Within mBJ, Mn2CoAl [F-43m] is found to have a magnetic moment of 7.88 μB/formula unit.
Within r²SCAN, Tc2Os7C [P63/mmc, hexagonal] is found to have a magnetic moment of 0.00 μB/formula unit.
Within mBJ, CdCoC2O6 [R-3, rhombohedral] (remark: another spin order may be lower) is found to have a magnetic moment of 3.0 μB/formula unit.
FeB [Pnma] was studied in PBEsol, where its magnetic moment equals 1.11 μB/formula unit.
TiTa3S6 [P63/mcm, hexagonal] was studied in r2SCAN+rVV10 (remark: the magnetic order is undecided), where its magnetic moment equals 1.04 μB/formula unit.
Sr2MnReO6 [Fm-3m, cubic] was studied in SCAN (remark: doubtful), where its magnetic moment equals 1.76 μB/formula unit.
Within r²SCAN, W2Co3Ru3 [Pm, monoclinic] is found to have a magnetic moment of 0.00 μB/formula unit.
AuCrS2 [R-3m, rhombohedral] was studied in r²SCAN, where its magnetic moment equals 0.00 μB/formula unit.
NbV2MoO6 [R3, rhombohedral] was studied in PBE (remark: doubtful; another spin order may be lower), where its magnetic moment equals 2.71 μB/formula unit.
Within r²SCAN, TaW2C [P4/nmm, tetragonal] is found to have a magnetic moment of 0.00 μB/formula unit.
Within revPBE+D3, KOs2O6 [Fd-3m] is found to have a magnetic moment of 0.00 μB/formula unit.
ZnIn2SnP4 [Pmn21, orthorhombic] was studied in r2SCAN+rVV10, where its magnetic moment equals 0.00 μB/formula unit.
Ir2RhCo2 [Cmcm] was studied in PBEsol+SOC (remark: another spin order may be lower), where its magnetic moment equals 2.10 μB/formula unit.
Within r²SCAN, CaLaAl3O7 [P21, monoclinic] is found to have a magnetic moment of 0.00 μB/formula unit.
Within r2SCAN+rVV10, Bi2IrTe5 [I4/mmm] is found to have a magnetic moment of 0.00 μB/formula unit.
Within r²SCAN, rock-salt tin arsenide is found to have a magnetic moment of 0.00 μB/formula unit.
Within AM05, V3RuTe6 [R-3, rhombohedral] (remark: not the ground state) is found to have a magnetic moment of 5.0 μB/formula unit.
Ba5NiO2 [C2/m, monoclinic] was studied in r²SCAN, where its magnetic moment equals 0.00 μB/formula unit.
Cs4BaV6O18 [R3c, rhombohedral] was studied in r2SCAN+U, where its magnetic moment equals 0.00 μB/formula unit.
Within r²SCAN, Ni2NbSb [Fm-3m, cubic] is found to have a magnetic moment of 0.00 μB/formula unit.
Ta2IrCo3Ni2 [Cmmm, orthorhombic] was studied in r²SCAN (remark: another spin order may be lower), where its magnetic moment equals 1.82 μB/formula unit.
Sr2ZrMnO6 [Fm-3m, cubic] was studied in PBE+U, where its magnetic moment equals 0.00 μB/formula unit.
Within r2SCAN+D4, half-Heusler MnNiSb [F-43m, cubic] is found to have a magnetic moment of 4.05 μB/formula unit.
Within r²SCAN, Rb2Au5In3 [Ibam, orthorhombic] is found to have a magnetic moment of 0.00 μB/formula unit.